We ran r2SCAN meta-GGA on Zr₂ZnSi (space group P4/mmm) and found that its unit cell volume (4 atoms) is 71.91 Å³ and its volume per atom is 17.98 Å³.

We ran r2SCAN meta-GGA on Au₂Ga₃Al (space group P4̄m2) and found that its unit cell volume is 111.4 Å³, its number of formula units Z is 1 and its volume per atom is 18.56 Å³.

We ran DFT (PBEsol) on Cd₄MgS₅ (space group R3m) and found that its conventional cell volume (hexagonal axes, 30 atoms) is 728.0 Å³.

We ran DFT (PBE) on zinc-blende CdTe and found that its unit cell volume is 289.8 Å³ and its number of atoms in the cell is 8.

We ran r2SCAN meta-GGA on BaTiRuO₆ (space group P312) and found that its volume of the unit cell (9 atoms) is 132.5 Å³ and its volume per atom is 14.72 Å³.

When TiTaZrAl₅ (space group P4/mmm) is calculated with r2SCAN meta-GGA, the cell volume V is 133.9 Å³, the number of atoms in the cell is 8 and the volume per atom is 16.74 Å³.

We ran mBEEF on NaGdSe₂ (space group R3̄m) and found that its cell volume (hexagonal axes, Z = 3) is 313.2 Å³.

We ran r2SCAN meta-GGA on Ni2ZrSn (space group Fm-3m) and found that its unit cell volume is 245.8 Å³ and its number of atoms in the cell is 16.